DFT results

Crystal & Symmetry & Functional & Result \\
\hline
CrAs3 & Im-3 & r²SCAN & shortest As–As distance 2.45 Å; Cr–As nearest-neighbor distance 2.53 Å \\
K2PdAs2Se6 & P-3 & r2SCAN+rVV10 & As–Se nearest-neighbor distance 2.41 Å; Pd–Se nearest-neighbor distance 2.52 Å; K–Se nearest-neighbor distance 3.30 Å \\
intermetallic Nb$_{2}$Mn$_{3}$Co & P6$_{3}$/mmc, no. 194 & r²SCAN & shortest Mn–Mn distance 2.44 Å; Mn–Co nearest-neighbor distance 2.45 Å; Nb–Mn nearest-neighbor distance 2.86 Å \\
Tl2Zn3Cl8 & C2/m & r2SCAN+rVV10 & Zn–Cl nearest-neighbor distance 2.22 Å; Tl–Cl nearest-neighbor distance 3.09 Å \\
intermetallic La$_{2}$Zn$_{3}$Ga & Fmmm, no. 69 & r²SCAN & Zn–Ga nearest-neighbor distance 2.56 Å; La–Zn nearest-neighbor distance 3.23 Å \\
potassium zinc antimonide KZnSb & P-6m2, no. 187 & r2SCAN+rVV10 & Zn–Sb nearest-neighbor distance 2.59 Å; K–Zn nearest-neighbor distance 3.70 Å \\
intermetallic Nb$_{3}$Mo$_{7}$ & C2/m, no. 12 & r²SCAN & shortest Mo–Mo distance 2.75 Å; Nb–Mo nearest-neighbor distance 2.75 Å \\
iron aluminum silicide Fe$_{14}$AlSi & P4/mmm, no. 123 & r²SCAN & shortest Fe–Fe distance 2.45 Å; Fe–Si nearest-neighbor distance 2.48 Å; Fe–Al nearest-neighbor distance 2.51 Å \\
lithium scandium indium oxide Li$_{2}$ScInO$_{4}$ & P2/m, no. 10 & r²SCAN & Sc–O nearest-neighbor distance 2.12 Å; In–O nearest-neighbor distance 2.17 Å; Li–O nearest-neighbor distance 2.20 Å \\
gold thallium antimonide AuTl$_{5}$Sb$_{2}$ & R-3m, no. 166 & r2SCAN+rVV10 & Au–Sb nearest-neighbor distance 2.67 Å; Tl–Sb nearest-neighbor distance 3.18 Å; Au–Tl nearest-neighbor distance 3.29 Å; shortest Tl–Tl distance 3.49 Å \\
lithium strontium nickel hydride Li$_{2}$SrNiH$_{8}$ & P-3m1, no. 164 & r²SCAN & Ni–H nearest-neighbor distance 1.48 Å; Li–H nearest-neighbor distance 1.85 Å; Sr–H nearest-neighbor distance 2.62 Å \\
barium yttrium fluoride BaY$_{2}$F$_{8}$ & C2/m, no. 12 & r²SCAN & Y–F nearest-neighbor distance 2.24 Å; Ba–F nearest-neighbor distance 2.72 Å \\